DFT results

Crystal, Space group, System, Functional, Result
La, "P6/mmm, no. 191", -, r²SCAN, dip position in the reflection spectrum 690 nm; minimum reflectance of the dip 67 %
Sc₆As₂P₃S, "P-1, no. 2", "Sc-site Y (YSc) (next to 1 As, 3 P and 2 S), 1 out of 18", r²SCAN, DOS near EF (about ±0.4 eV) 0.195 states/eV per atom